* RbVF4 (Cmmm): r2SCAN+U net moment 0.00 μB per atom
* ordered Sb2Se1.5S1.5 (Pmc21, No. 26): r2SCAN+rVV10 and r2SCAN electron Frohlich coupling 1.20, electron polaron binding 25 meV, mean longitudinal polar phonon 21 meV
* CCaN2 (I-42d, No. 122): PET-OMAD-S (machine-learned potential) energy of formation -0.79 eV per atom [observed: CCaN2 (R-3m): formation enthalpy = -84 kcal/mol (298 K)]
* Sr-Ag-In compound Sr2AgIn3 (Cm, No. 8): MACE-MPA-0 (machine-learned potential) bulk modulus 32 GPa
* SrP (strontium phosphide) (P-62m, No. 189), for T = 300 K: r2SCAN+rVV10 lattice thermal conductivity 5.7 W/(m K), isotopically pure lattice thermal conductivity 5.7 W/(m K), lattice thermal conductivity in 100 nm grains 3.5 W/(m K), lattice thermal diffusivity 4.2 mm²/s, isochoric heat capacity 1.37 MJ/(m³ K), heat capacity weighted anharmonic linewidth percent of frequency 1.4
* Hf-Ir-Zn compound Hf5Ir6Zn (Immm, No. 71): r2SCAN meta-GGA mean interband ε2 from 800 to 2500 nm 23
* La2Ir3Sb4 (lanthanum iridium antimonide) (Pnma, No. 62): r2SCAN meta-GGA states at the Fermi level per eV per atom of its element (La 5d) 0.60, states at the Fermi level per eV per atom of its element (La 4f) 0.13, states at the Fermi level per eV per atom of its element (Ir 5d) 0.57, states at the Fermi level per eV per atom of its element (Sb 5s) 0.040, states at the Fermi level per eV per atom of its element (Sb 5p) 0.38
* Y-Sc-Ir compound YSc5Ir6 (Cmmm, No. 65): r2SCAN meta-GGA wavelength (dip in reflectance) 420 nm, reflectance (dip in reflectance) 29 %
* Mn2CN (P-4m2): r2SCAN meta-GGA computed band gap 0.00 eV
* P-43m Cu3VSe4(100) on P42/nmc HfO2(001): r2SCAN+rVV10 shortest distance across 1.89 Å
* YAlS3 (yttrium aluminum sulfide) (Pnma, No. 62): r2SCAN shifted to the HSE06 gap refractive index at long wavelengths 2.57, electronic permittivity 6.63, refractive index at 589 nm 2.71, birefringence at long wavelengths 0.042, birefringence at 589 nm 0.051, Abbe number 16
* Bi4C3Sc10 (I4/mmm, No. 139): r2SCAN meta-GGA interband ε2 (3 eV) 12, interband ε2 (5 eV) 9.9
* In3AsS3 (Cm): r2SCAN+D4 (remark: doubtful) hole mass (harmonic mean over directions) 0.704 m_e
* 1T-SSeSn, S_{Se} center, in the growth environment that most promotes this defect: r2SCAN+rVV10 with HSE06 band edges (remark: further charges may be stable) formation energy with Fermi level at valence band top (charge 0) -0.10 eV
* AgTa4S8 (silver tantalum sulfide) (Pm, No. 6): r2SCAN+rVV10 states at Fermi level with spin-orbit coupling 0.36 per eV per atom
* Ag2Ga2S3Se (C2, No. 5): r2SCAN+rVV10 binding energy of a hydrogen-like donor 26.2 meV, orbital radius of a hydrogen-like donor 29.3 Å, static permittivity that screens a point charge 9.4
* Nb-Mo compound NbMo7 (P4/mmm, No. 123), (101) slab, terminated by a half layer of NbMo, with 2 Mo beneath: r2SCAN meta-GGA work function 3.85 eV
* W-Rh compound WRh5 (Amm2, No. 38): r2SCAN meta-GGA plasma frequency 5.41 eV, rms Fermi velocity 4.05 ×10⁵ m/s, resistivity times mean free path 7.29 ×10⁻¹⁶ Ω m², lowest plasma frequency 3.40 eV, highest plasma frequency 6.75 eV, resistivity times mean free path along best axis 5.01 ×10⁻¹⁶ Ω m²
* LiTlCl2 (lithium thallium chloride) (Cmcm, No. 63), +3% (010) biaxial strain, out-of-plane dimension fixed: sX-LDA computed band gap 3.91 eV
* C11H11N3S2 (P-1, No. 2): r2SCAN+rVV10 electrons per atom (filled shells, C 2p) 2.7, band centre from the valence band top (filled shells, C 2p) -5.36 eV, electrons per atom (filled shells, H 1s) 0.7, band centre from the valence band top (filled shells, H 1s) -5.88 eV, electrons per atom (filled shells, N 2p) 3.3, band centre from the valence band top (filled shells, N 2p) -5.07 eV
* Ca-Ni-Pd-Al compound CaNiPdAl5 (Imm2, No. 44): r2SCAN meta-GGA bulk modulus 89 GPa
* Ca3InO (Pm-3m): DFT (PBEsol) density of states within about 0.2 eV of the Fermi level 0.719 states/eV per atom
* CaCuFTe (P4/nmm, No. 129), +1.5% (001) biaxial strain, out-of-plane dimension fixed: SevenNet-0 (machine-learned potential) energy relative to the unstrained cell 3.219 meV/atom, mean in-plane stress, positive in tension 1.703 GPa
* Ta2NiS5 (tantalum nickel sulfide) (Cmcm, No. 63): r2SCAN+rVV10 states at the Fermi level per eV per atom of its element (Ni 3d) 0.14, states at the Fermi level per eV per atom of its element (Ta 5d) 0.21, states at the Fermi level per eV per atom of its element (S 3p) 0.042